Calculated properties

formula; symmetry; system; functional; remark; result
Mo2GaC; P-6m2; -; DFT (PBEsol); -; "lowest optical phonon at the zone centre (negative if imaginary) 118.9 cm⁻¹; resistivity from phonons at 300 K (in the basal plane) 19.99 μΩ cm; resistivity from phonons at 300 K (along c) 53.35 μΩ cm; electron-phonon coupling constant λ 0.516; electrons' mean free path at 300 K 4.966 nm"
monoclinic Ir2Hg5; #12; -; r2SCAN meta-GGA; -; lowest optical phonon at the zone centre (negative if imaginary) 41.05 cm⁻¹
hexagonal LaPdP; #194; -; DFT (PBEsol); -; lowest optical phonon at the zone centre (negative if imaginary) 58.90 cm⁻¹
tetragonal LuCoBN; #129; -; HSE06 hybrid DFT; -; lowest optical phonon at the zone centre (negative if imaginary) 111.9 cm⁻¹
cubic MnRhPtZn; #216; -; DFT (PBEsol); -; lowest optical phonon at the zone centre (negative if imaginary) 155.5 cm⁻¹
tetragonal Ru2CoPt4Cu; #123; -; rVV10; -; lowest optical phonon at the zone centre (negative if imaginary) 75.89 cm⁻¹
tetragonal WGe2; #139; (001) plane strained biaxially by -1%; SevenNet-l3i5 (machine-learned potential); -; lowest optical phonon at the zone centre (negative if imaginary) 131.9 cm⁻¹
orthorhombic AgAlO2; #33; ε_[001] = +1.5%, uniaxial; DFT (PBEsol); -; lowest optical phonon at the zone centre (negative if imaginary) 47.38 cm⁻¹
Cu2GaAlSe4; I-4; -; HSE06 hybrid DFT; -; lowest optical phonon at the zone centre (negative if imaginary) 63.68 cm⁻¹
tetragonal CrAl3; #139; -; r2SCAN meta-GGA; not the ground state; lowest optical phonon at the zone centre (negative if imaginary) 230.2 cm⁻¹
monoclinic Ca3Tl3SeS2Cl3; #8; ε_[100] = +1%, uniaxial; rVV10; -; lowest optical phonon at the zone centre (negative if imaginary) 41.31 cm⁻¹
tetragonal CsAgC2; #123; -; r2SCAN meta-GGA; -; lowest optical phonon at the zone centre (negative if imaginary) 29.97 cm⁻¹
tetragonal ordered SnS0.4Se0.6; #139; at the lattice parameters of Pb5S2Se3; PET-MAD-S 1.6 (machine-learned potential); -; lowest optical phonon at the zone centre (negative if imaginary) -109.3 cm⁻¹
tetragonal ordered Ga0.2In0.8P0.4As0.6; #119; -; DFT (PBEsol); -; lowest optical phonon at the zone centre (negative if imaginary) 43.07 cm⁻¹
InGa2NAs2; Imm2; +1.12% shear strain between [100] and [001]; r2SCAN meta-GGA; -; lowest optical phonon at the zone centre (negative if imaginary) 62.98 cm⁻¹
tetragonal Ga2GeSe; #122; at p = 4 GPa; DFT (PBEsol); -; lowest optical phonon at the zone centre (negative if imaginary) 53.94 cm⁻¹
monoclinic ordered Cd0.5Zn0.5S0.25Te0.75; #6; at the lattice parameters of Hg2Zn2STe3; PET-OMat-S (machine-learned potential); -; lowest optical phonon at the zone centre (negative if imaginary) 22.39 cm⁻¹
Zr2AlN3; Immm; -; r2SCAN meta-GGA; -; lowest optical phonon at the zone centre (negative if imaginary) 89.03 cm⁻¹
Sn2TiSiO6; R3; on the lattice of Sn2HfSiO6; rVV10; -; lowest optical phonon at the zone centre (negative if imaginary) 100.7 cm⁻¹
CdSrICl3; R3m; -; r2SCAN meta-GGA; -; "lowest optical phonon at the zone centre (negative if imaginary) 19.61 cm⁻¹; mean electronic relative permittivity 3.150; long-wavelength refractive index (mean over directions) 1.775; birefringence (extraordinary less ordinary index) -0.143"
hexagonal Al2O3; #194; -; BLYP; -; lowest optical phonon at the zone centre (negative if imaginary) 145.6 cm⁻¹
chalcopyrite-type NaPN2; -; -; GAM; -; "lowest optical phonon at the zone centre (negative if imaginary) 140.9 cm⁻¹; mean electronic relative permittivity 3.913; long-wavelength refractive index (mean over directions) 1.978; birefringence (extraordinary less ordinary index) -0.011"
Ba2LuNbO6; Fm-3m; -; r2SCAN meta-GGA; doubtful: two programs disagree under PBEsol; lowest optical phonon at the zone centre (negative if imaginary) -25.95 cm⁻¹
orthorhombic Ta5Ge; #65; at the lattice parameters of Ta5Sn; HSE06 hybrid DFT; -; lowest optical phonon at the zone centre (negative if imaginary) 38.06 cm⁻¹